First-principles data

Task: estimate the PET-OMat-S (machine-learned potential) result for HfPdHg₂ (P4/mmm).
Answer: single-crystal elastic constant C44 35.96 GPa and polycrystalline Poisson's ratio ν (Hill average) 0.403

Task: estimate the r²SCAN+rVV10 result for LiYBr₄ (P2/m).
Answer: electron band mass 1.00 m0